Crystal & Space group & Case & Theory & Remark & Result & measured \\
\hline
C14 ZrAl2 & P63/mmc & (10-10) surface, ending in Zr2Al over 2 Al & r2SCAN & - & outer atoms move out from slab middle (Zr) -0.15 Å; outer atoms move out from slab middle (Al) 0.17 Å & - \\
K2NiF4-type Ca$_{2}$SiO$_{4}$ & - & Fe interstitial defect ($\mathrm{Fe_{i}}$) & the study of a defect (r2SCAN, against HSE06's band edges) & - & defect's formation energy in mid-gap, under the growth that favours it 6.16 eV; interstitial's formation energy in mid-gap, from its element 6.16 eV & - \\
ScTiSbO6 & P-31c & N on O's site & r2SCAN with HSE06 band edges & further charges may be stable & unpaired electrons (charge +2) 1; unpaired electrons (charge 0) 1; unpaired electrons (charge -1) 0.00 & - \\
Ni$_{8}$PtB$_{2}$ & C2/m, No. 12 & - & r2SCAN & - & electrons per atom (filled shells, Ni 3d) 8.8; band centre from the Fermi level (filled shells, Ni 3d) -1.95 eV; electrons per atom (filled shells, Pt 5d) 9.0; band centre from the Fermi level (filled shells, Pt 5d) -4.01 eV; electrons per atom (filled shells, B 2p) 2.8; band centre from the Fermi level (filled shells, B 2p) -4.74 eV & - \\
HfTi3P2 & I4mm & - & PET-OMAD-S (machine-learned potential) & without LO-TO splitting & highest zone-center phonon frequency 379 cm⁻¹ & - \\
Li9Ge4 & Cmcm & - & r2SCAN & - & shear modulus 30.2 GPa; Young's modulus 70.7 GPa; Poisson ratio 0.17; density 2.91 g/cm³; hydrostatic bulk modulus 35.9 GPa; universal anisotropy index 0.72 & density = 2.71 g/cm³ (single crystal, X-ray density, X-ray diffraction) \\
CdZn4Te4S & I-4 & - & r2SCAN & no self-trapped carrier was found & hole self-trapping energy 0.00 eV & - \\
SrIn$_{2}$SnO$_{6}$ & R$\bar{3}$, No. 148 & - & r2SCAN & - & rms displacement at 298 K (O, c) 0.087 Å; rms displacement at 298 K (O, perpendicular to c) 0.075 Å & - \\
Sc$_{4}$FeAl$_{3}$ & P4/mmm, No. 123 & - & r2SCAN & - & shear modulus 37 GPa; Young's modulus 97 GPa & - \\
Mg$_{3}$Ga & P6$_{3}$/mmc, No. 194 & - & r2SCAN & - & permittivity at 633 nm (ε1) -24; permittivity at 633 nm (ε2) 30 & - \\
3R-CuAlO$_{2}$ & - & Si on the Al site ($\mathrm{Si_{Al}}$) & r2SCAN with HSE06 band edges & - & transition level above valence band (+1/0) 3.36 eV; transition level below conduction band (+1/0) 0.12 eV & - \\
YBr3 & R-3 & - & r2SCAN+rVV10 & - & elastic constant (C11) 27.7 GPa; elastic constant (C12) 13.0 GPa; elastic constant (C13) 4.1 GPa; elastic constant (C33) 19.9 GPa; elastic constant (C44) 5.1 GPa; elastic constant (C14) 0.0 GPa & - \\